Simulation summary

Compound, Symmetry, Method, Result
Cs₂RbKBr₄, P2/m, r2SCAN+rVV10, energy above hull 30 meV/atom; cohesive energy 3.15 eV/atom; density 3.50 g/cm³
BaGe₂Te₅, I-42d, r2SCAN+rVV10, volume 37.1 Å³/atom
Pd₄Pt₇In, P-1, DFT (r2SCAN), net moment 0.22 μB/atom
ScPSe₂S₂, P-1, r2SCAN+rVV10, mean Bader charge (Sc) 1.82 e; mean Bader charge (P) 1.09 e; mean Bader charge (Se) -0.60 e; mean Bader charge (S) -0.86 e